Computed values

Compound & Symmetry & Functional & Result \\
\hline
Mn4 Si2 Y1 & Cmmm & r2SCAN & resistivity times mean free path along worst axis 204 ×10⁻¹⁶ Ω m² \\
La3Ir & Pnma & r2SCAN & resistivity times mean free path along worst axis 30.9 ×10⁻¹⁶ Ω m²; spin polarisation of current 14 % \\